DFT results

Calculations on CuInZrTe3 in P21/m, No. 11 with r²SCAN+rVV10 shifted to the HSE06 gap yield a n(589 nm) at 7° from c of 4.54, a refractive index nb at 589 nm of 4.17 and a refractive index at 589 nm nearly normal to the bc plane of 4.53.
With r²SCAN, we obtain for crystalline TiZrC2 in contact with a-HfO2, interfacial oxygen 4.5 nm⁻² (remark: a learned potential made the glass) a workfunction of the detached gate metal of 4.779 eV.
With HSE, we obtain for Ce3AgSiS7 in P63, No. 173 an effective mass of electrons of 1.00 m₀.
Calculations on RuPt2Sn4 in R-3m, No. 166 with r²SCAN yield a L* (CIELAB colour) of 76, a color coordinate a* of 0.00, a CIELAB b* (+ yellow, − blue) of -4 and a chroma C* of 4.
Calculations on a random alloy of Sc5Ge0.75Sn2.25 in P63/mcm with r²SCAN yield a mixing enthalpy of 13.4 meV/atom, a ΔH_mix/[x(1 − x)] of 0.190 eV per shared site, a D_calc of 5.02 g/cm^3 and a relative excess volume V^E/V_Vegard of 0.2 %.
With r²SCAN, we obtain for Pr(OH)3 in P63/m (remark: 4f levels left out) an energy above hull (E_hull) of 0.0 meV/atom and a D_calc of 4.63 g/cm^3. In the lab, it shows a density of 4.69 g/cm³.
Calculations on Hf2TaBi in P4/mmm, No. 123 with r²SCAN yield an interband contribution to ε2 at 3 eV of 17 and an interband contribution to ε2 at 5 eV of 15.
With r²SCAN+rVV10, we obtain for Sr3Bi2Te2S4 in R-3m, No. 166 (for T = 300 K) a lattice contribution to the thermal conductivity of 2.3 W/m·K, a lattice thermal conductivity κ_pure of isotopically pure material of 2.4 W/m·K, a κ_lat (grain size 100 nm) of 1.7 W/m·K, a lattice heat diffusivity of 1.7 mm²/s, a CV per unit volume of 1.35 MJ/(m³ K) and a heat-capacity-weighted mean anharmonic linewidth relative to frequency (%) of 1.7.
With r²SCAN, we obtain for calcium pentafluoroaluminate in Immm, No. 71 an electron effective mass along the b axis of 0.56 m₀, an electron m* (∥ a) of 0.62 m₀ and a me* along c of 0.69 m₀.
Calculations on Sn on Bi's site in tetragonal scheelite BiVO4 in I41/a with r²SCAN with HSE06 band edges yield a (−1/+1) charge transition level above the VBM of 2.12 eV and a (−1/+1) charge transition level below the CBM of 1.17 eV.
With r²SCAN+rVV10, we obtain for K3VS4 in Pnma an average atomic basin volume of potassium from Bader analysis of 21.3 Å^3, an average atomic basin volume of vanadium from Bader analysis of 9.6 Å^3 and an average atomic basin volume of sulfur from Bader analysis of 35.4 Å^3.
With r²SCAN+rVV10, we obtain for AlNiCu2 in Pmm2, No. 25 a density of states within about 0.2 eV of the Fermi energy of 0.362 states/eV per atom and a Fermi-surface average of vF of 6.398 10⁵ m/s.
With PET-OMat-S (machine-learned potential), we obtain for Sr2ZnGeN in P21/m, No. 11 (remark: without LO-TO splitting) a highest optical phonon frequency at Γ of 546 cm^-1.
With r²SCAN+rVV10, we obtain for amorphous (Al0.69Y0.31)2O3 (remark: a learned potential made the glass; this method failed its lab check; its conductivities tend to be low) a 100 K thermal conductivity by the Allen-Feldman (AF) method of 0.475 W/m·K, a 150 K thermal conductivity by the Allen-Feldman (AF) method of 0.700 W/m·K, a 200 K thermal conductivity by the Allen-Feldman (AF) method of 0.866 W/m·K, a 250 K thermal conductivity by the Allen-Feldman (AF) method of 0.988 W/m·K, a 400 K thermal conductivity by the Allen-Feldman (AF) method of 1.19 W/m·K and a 500 K thermal conductivity by the Allen-Feldman (AF) method of 1.26 W/m·K.
Calculations on n-type conduction in calcium dicarbide in I4/mmm, No. 139 with HSE06 with spin–orbit coupling yield a peak relaxation-time-normalized power factor at 300 K of 7.2 ×10¹⁰ W/(m K² s), a peak relaxation-time-normalized power factor at 600 K of 20 ×10¹⁰ W/(m K² s) and a peak relaxation-time-normalized power factor at 900 K of 37 ×10¹⁰ W/(m K² s).
Calculations on substitutional Ge on the C site (GeC) (next to 4 Si) in HfWSi2C4 in P3m1, No. 156 (site fraction 1/16) with r²SCAN+D3(BJ)-ATM yield a density of states within about 0.4 eV of the Fermi energy of 0.326 states/eV per atom.
With HSE, we obtain for interstitial H in RbZn2(HPO4)(PO4) in P-1 a (−1/+1) charge transition level above the VBM of 4.01 eV.
Calculations on La3AlO6 in Cmc21, No. 36 with r²SCAN yield a max. EO coefficient rij of 1.73 pm/V, a largest product of the cubed refractive index and the Pockels coefficient of 13.4 pm/V and a max. EO figure of merit n³r/εr (εr parallel to the field) of 0.74 pm/V.
With r²SCAN, we obtain for Sc2Au3Zn5 in Cmc21, No. 36 an average Sc Bader charge of 1.62 e, an average Au Bader charge of -1.35 e and an average Zn Bader charge of 0.16 e.
Calculations on Pd5Pt4Ga4 in I4/m, No. 87 with r²SCAN yield an average atomic basin volume of palladium from Bader analysis of 15.8 Å^3, an average atomic basin volume of platinum from Bader analysis of 17.7 Å^3 and an average atomic basin volume of gallium from Bader analysis of 10.7 Å^3.
With r²SCAN, we obtain for Mn3Co4Ga in I4/mmm, No. 139 a L* (CIELAB colour) of 77 and a CIELAB b* (+ yellow, − blue) of -3.
With r²SCAN+rVV10, we obtain for Ba3LaInS6 in R-3c, No. 167 (for T = 300 K) a wavenumber below which vibrational modes carry 50% of the heat current of 35 cm^-1 and a wavenumber below which vibrational modes carry 90% of the heat current of 122 cm^-1.
With r²SCAN+rVV10, we obtain for the V3Sb(100)/magnesium oxide (100) interface a shortest nearest-neighbor distance across the interface of 2.04 Å and an interface dipole barrier of 1.19 eV.
With r²SCAN+U, we obtain for SrFeF5 in Cm, No. 8 a ⟨μ_spin(Fe)⟩ including induced moments of 5 Bohr magnetons.